Calculated properties

RbLaHg2Br8 (P-1, #2) by r2SCAN+rVV10 -> average Bader charge of Rb 0.87 e, average Bader charge of La 2.02 e, average Bader charge of Hg 0.72 e, average Bader charge of Br -0.54 e
InAu2Al (P4/mmm) by HSE -> mean density of states in a window of roughly ±0.2 eV centred on EF 0.324 states/eV per atom, avg. Fermi velocity vF 11.34 10⁵ m/s